Computed values

Calculations on Ge1 O6 Y2 Zn1 in #88 with r2SCAN meta-GGA yield a crystallographic density D$_x$ of 5.58 g cm⁻³, an energy above the convex hull of competing phases of 31 meV atom⁻¹ and an atomization energy per atom of 5.90 eV/atom.

Calculations on Ga2 Ni12 Si1 Ta1 in #139 with r2SCAN meta-GGA yield a crystallographic density D$_x$ of 9.803 g cm⁻³, a mean nearest-neighbor separation of 2.472 Å, a cell length a of 5.048 Å, a lattice parameter c of 13.99 Å and a mean distance between the silicon site and the 12 closest atoms of 2.478 Å.

Calculations on Ti6SiC4 in Cmcm with r2SCAN meta-GGA yield a crystallographic density D$_x$ of 4.65 g cm⁻³, an energy above the convex hull of competing phases of 3 meV atom⁻¹, an atomization energy per atom of 6.69 eV/atom and a total density of states (TDOS) at E$_F$ of 0.30 per eV per atom.

Experimentally, VF3 (R-3c) has a density of 3.363 g/cm³ (hexagonal) and a cohesive energy of 5.09 eV per atom (heats of formation). Calculations on vanadium trifluoride in #167 with r2SCAN meta-GGA yield a crystallographic density D$_x$ of 3.58 g cm⁻³, an energy above the convex hull of competing phases of -122 meV atom⁻¹ and an atomization energy per atom of 5.11 eV/atom.